{"compound": "Mn₃GeO₈", "space_group": "Cmmm, orthorhombic", "method": "r2SCAN meta-GGA", "Debye mean of the sound speeds [km/s]": 5.35, "highest sound speed in any direction [km/s]": 10.04, "lowest sound speed in any direction [km/s]": 2.73, "acoustic impedance of a polycrystal [MRayl]": 48.6, "least lattice thermal conductivity at 300 K by Cahill's model [W/(m K)]": 1.62}
{"compound": "tetragonal lead(II) tellurite", "method": "r2SCAN meta-GGA", "Debye mean of the sound speeds [km/s]": 1.85, "highest sound speed in any direction [km/s]": 3.31, "lowest sound speed in any direction [km/s]": 1.02, "acoustic impedance of a polycrystal [MRayl]": 21.7, "least lattice thermal conductivity at 300 K by Cahill's model [W/(m K)]": 0.51}